Computed values

r2SCAN-L predicts that Au$_{6}$InSn (Cmmm) (applied [100]–[010] shear of +2.25%) has a reflectance at 589 nm of 72.54 %, a refractive index at 589 nm of 1.760, an extinction coefficient at 589 nm of 4.245, a refractive index at 193 nm of 1.174 and an extinction coefficient at 193 nm of 1.731.